First-principles data

YbP2O4Cl (space group Pmmm) by r2SCAN -> calculated density 3.29 g/cm^3, energy relative to the most stable decomposition products 231 meV atom⁻¹, energy of cohesion 4.90 eV/atom, DOS at E<sub>F</sub> 0.63 per eV per atom
Tc<sub>2</sub>Al<sub>5</sub> (space group C2/m) by BEEF-vdW -> calculated density 5.40 g/cm^3, DOS at E<sub>F</sub> 0.22 per eV per atom
VCrB4 (space group R-3m) by r2SCAN -> calculated density 5.21 g/cm^3, energy of cohesion 6.04 eV/atom, DOS at E<sub>F</sub> 0.387 per eV per atom
Nd<sub>3</sub>CuAl<sub>5</sub> (space group Amm2), spin-restricted by r2SCAN -> calculated density 5.17 g/cm^3, DOS at E<sub>F</sub> 0.467 per eV per atom
ZnBe<sub>5</sub>N<sub>4</sub> (space group P3m1) by r2SCAN -> calculated density 3.70 g/cm^3, energy relative to the most stable decomposition products 56 meV atom⁻¹, energy of cohesion 4.93 eV/atom
CaBeGe (space group P-6m2) by r2SCAN -> calculated density 3.46 g/cm^3, energy of cohesion 3.73 eV/atom, DOS at E<sub>F</sub> 0.338 per eV per atom
EuVN<sub>2</sub> (space group R-3m) by PBE -> calculated density 8.25 g/cm^3, energy relative to the most stable decomposition products 267 meV atom⁻¹, energy of cohesion 5.42 eV/atom, DOS at E<sub>F</sub> 0.49 per eV per atom
Ni<sub>5</sub>Be<sub>4</sub>B (space group P4/mmm) by r2SCAN -> calculated density 6.65 g/cm^3, energy relative to the most stable decomposition products 50 meV atom⁻¹, energy of cohesion 4.83 eV/atom, DOS at E<sub>F</sub> 0.36 per eV per atom
BiOsS (space group P2<sub>1</sub>/c) by r²SCAN+rVV10 -> calculated density 12.16 g/cm^3, energy relative to the most stable decomposition products 132 meV atom⁻¹, energy of cohesion 4.87 eV/atom
Bi<sub>2</sub>SeS<sub>2</sub> (space group P3m1) by r2SCAN -> calculated density 6.53 g/cm^3, energy relative to the most stable decomposition products 15 meV atom⁻¹, energy of cohesion 3.02 eV/atom
BaZn2Ga2 (space group I4/mmm) by r2SCAN -> calculated density 6.18 g/cm^3, energy relative to the most stable decomposition products 20 meV atom⁻¹, energy of cohesion 2.52 eV/atom, DOS at E<sub>F</sub> 0.38 per eV per atom
Dy<sub>4</sub>Se<sub>7</sub> (space group P-4m2) by r2SCAN -> calculated density 7.57 g/cm^3, energy relative to the most stable decomposition products 48 meV atom⁻¹, DOS at E<sub>F</sub> 0.09 per eV per atom